First-principles data

crystal & space group & functional & result \\
\hline
tetragonal Nb$_5$Ru & P4/mmm & r2SCAN+SOC & unit-cell volume 103.2 Å³; number of atoms in the cell 6 \\
hexagonal FePd & P6$_3$/mmc & MACE-MPA-0 (machine-learned potential) & cell volume V 56.42 Å³; number of atoms in the cell 4; volume per atom 14.10 Å³ \\
Na4MgWO6 & C2 & r2SCAN & volume of the conventional unit cell (24 atoms) 270.0 Å³ \\
tetragonal La$_2$CuAu$_3$Sb$_4$ & P-4m2 & r2SCAN & unit cell volume 246.8 Å³; number of formula units Z 1 \\